First-principles data

formula, symmetry, system, functional, remark, result
Sn (100) deposited on ilmenite-type ZnTiO3 (10−14), -, -, r²SCAN+rVV10 with HSE06 band edges, -, n-SBH 0.91 eV
silver magnesium zinc fluoride (AgMgZnF6), C2/c, -, r2SCAN, -, frequency of the highest phonon mode 532 cm⁻¹; highest longitudinal-optic mode frequency at the Brillouin zone centre 532 cm⁻¹; average phonon wavenumber 265 cm⁻¹; Debye temperature from the mean lattice vibrational frequency 509 K; widest phononic band gap 0 cm⁻¹; vibrational energy at 0 K 49.4 meV/atom
Co-Pt-Pd compound Co3PtPd2, -, "film with its surfaces parallel to the (100) planes, ~11 Å thick, indexed on the ordered crystal's axes", r2SCAN, -, density of states within about 0.2 eV of the Fermi energy 0.877 states/eV per atom; spin polarisation in the vicinity of the Fermi level -68.54 %; maximum local spin moment 2.186 Bohr magnetons
Hf2Si, I4/mcm, "(100) surface, 6.5 Å film", HSE06, -, theoretical band gap 0.00 eV
barium tin antimonide (Ba2Sn3Sb6), Pnma, -, r²SCAN+rVV10, -, "effective hole mass parallel to b 0.49 m_0; m*_h,a 1.3 m_0; m_h* along c 2.4 m_0"
barium copper platinum oxide (Ba2Cu2PtO6), Cm, -, r²SCAN+U, -, mean Bader charge on barium atoms 1.58 e; mean Bader charge on copper atoms 0.94 e; mean Bader charge on platinum atoms 1.66 e; mean Bader charge on oxygen atoms -1.12 e
monoclinic hafnium dioxide, -, titanium substituting for hafnium neighboring a hafnium vacancy, HSE06, Ti_Hf–v_Hf(-4) may not be converged; Ti_Hf–v_Hf can rearrange into a lower defect; v_Hf(-4) may not be converged, association energy (energy released on pairing) for Ti_Hf⁰ + V_Hf⁻⁴ → (Ti_Hf–V_Hf)⁻⁴ 0.66 eV
Ba10Bi7Sb3O30, P-1, "O vacancy, site 2i at 0.37 0.57 0.12", r²SCAN with HSE06 band edges, further charges may be stable, ε(+2/0) − E_v 0.43 eV; E_c − ε(+2/0) 1.02 eV; ε(0/-2) − E_v 1.12 eV; E_c − ε(0/-2) 0.33 eV
vanadium nickel germanide (VNi6Ge), P4/mmm, -, r2SCAN, -, rigidity modulus 99 GPa; Young modulus 260 GPa
manganese iron zinc nitride (MnFe2ZnN), P4/mmm, -, PBEsol+SOC, -, magnetic moment 1.31 Bohr magnetons per atom
Co-In compound Co7In, Fm-3m, -, rSCAN, -, magnetic moment 1.47 Bohr magnetons per atom
thallium cerium sulfide (Tl2CeS3), C2/m, -, r²SCAN+rVV10, -, C46 10.5 GPa
Y2Ag6Al, P-3m1, -, r2SCAN, -, N(E_F) 0.42 per eV per atom
C22H24O16Sm2, P-1, -, r²SCAN+rVV10, -, C45 -0.8 GPa; C46 1.8 GPa; C56 -0.7 GPa
Mn2TiGe, Fm-3m, -, r2SCAN, -, interband ε_2 at 3 eV 12; interband ε_2 at 5 eV 11
EuMnOsP2, I-4m2, 189Os Mössbauer spectrum, r2SCAN, -, Os Mössbauer isomer shift with respect to the ¹⁸⁹Ir source 0.23 mm/s
Ta2Mn3Ru, P63/mmc, -, r2SCAN, -, maximum local spin magnetic moment μ_spin within a sphere 2.60 Bohr magnetons; min E(other magnetic orders) − min E(altermagnetic orders) -51 meV per magnetic atom
dissakisite CaLaMgAl2Si3O12(OH), -, T = 600 K, r2SCAN, -, phononic part of the thermal conductivity 2.3 W/(m·K); k_L (no isotope scattering) 2.3 W/(m·K); lattice thermal conductivity at a crystallite size of 100 nm 2.1 W/(m·K); lattice thermal diffusivity 0.68 mm²/s; heat capacity at constant volume (C_v) 3.37 MJ/(m³ K); heat-capacity-weighted anharmonic linewidth-to-frequency ratio in percent 4.1
Y-Rh-Ga compound Y2Rh2Ga, Immm, -, r2SCAN, -, mean Bader charge on yttrium atoms 1.64 e; mean Bader charge on rhodium atoms -1.55 e; mean Bader charge on gallium atoms -0.17 e
olivine-type NaErGeO4, -, -, r2SCAN, -, constant-volume specific heat capacity at 298 K 0.413 J/(g K)
cesium sodium titanium oxide (CsNaTiO3), Cmcm, T = 600 K, r2SCAN, -, size of cubic forces relative to harmonic forces in per cent for classical thermal motion 24; four-phonon percentage of the total scattering rate of heat-carrying phonons 18; 100 × κ_C/(κ_P + κ_C) 17
double perovskite LiLa2SbO6, -, holes in the valence band, r²SCAN with spin–orbit coupling, -, 300 K Seebeck coefficient when doped to 1e+18 carriers per cubic centimeter 757 μV K⁻¹; 300 K Seebeck coefficient when doped to 1e+19 carriers per cubic centimeter 559 μV K⁻¹; 300 K Seebeck coefficient when doped to 1e+20 carriers per cubic centimeter 363 μV K⁻¹; 300 K Seebeck coefficient when doped to 1e+21 carriers per cubic centimeter 177 μV K⁻¹
calcium neodymium oxide (Ca3NdO4), R-3m, -, r2SCAN, -, lowest of the three principal plasma energies 0.20 eV; ratio of the two largest principal plasma energies (smaller/larger) 1; solar absorptivity of a planar surface 57 %; visible light transmission (VLT) at 10 nm film thickness 66 %; −ε_1/ε_2 at 633 nm 0.00; reflectance at 633 nm 23 %
rubidium lithium vanadium fluoride (Rb3Li2VF9), C2/m, -, r²SCAN+U, -, energy above the ground-state hull 21 meV/atom; mass density 3.69 g/cc
Zn2AlO2N, Cmc21, -, r2SCAN, -, dimensionless Fröhlich coupling strength for electrons 0.940; binding energy of the electron polaron 71 meV; polaronic electron mass 0.33 m_0; hole–LO-phonon Fröhlich coupling α_h 2.39; hole polaron binding energy 185 meV; h⁺ polaron eff. mass 3.1 m_0
tin iridium tungsten oxide (Sn8IrW7O32), P1, -, r2SCAN, the magnetic order is undecided, largest site-resolved magnetic moment 0.30 Bohr magnetons; volume magnetization μ_0M 0.02 T; energy change from FM to the most stable non-FM ordering -1 meV per magnetic atom
Rh-Pt-Sn compound RhPtSn2, P-3m1, -, r2SCAN, -, rigidity modulus 50.7 GPa; Young modulus 137 GPa; lateral contraction ratio ν 0.35; mass density 11.3 g/cc; bulk modulus 147 GPa; universal elastic anisotropy index 2.0
RuSeS, P213, -, r2SCAN, -, rms atomic displacement of ruthenium per Cartesian direction at 298 K 0.050 angstrom; rms atomic displacement of selenium per Cartesian direction at 298 K 0.055 angstrom; rms atomic displacement of sulfur per Cartesian direction at 298 K 0.058 angstrom
Lu-Au-Li compound Lu4Au3Li, P4/mmm, -, r2SCAN, -, formation energy -0.68 eV per atom
magnesium beryllium selenide (MgBeSe2), I-42d, "nitrogen substituting for selenium, defect formation energy minimized over growth conditions", r²SCAN with HSE06 band edges, further charges may be stable, "defect formation energy ΔH_D,q (q = +1, E_F = E_V) 2.96 eV; defect formation energy ΔH_D,q (q = 0, E_F = E_V) 2.78 eV; defect formation energy ΔH_D,q (q = -1, E_F = E_V) 3.65 eV"
Ni-Pt compound Ni3Pt, Cmcm, -, r2SCAN, -, mean Bader atomic volume of nickel 10.6 Å3; mean Bader atomic volume of platinum 16.2 Å3
BaLaS2Br, P4/nmm, -, PBEsol, -, formation energy -2.02 eV per atom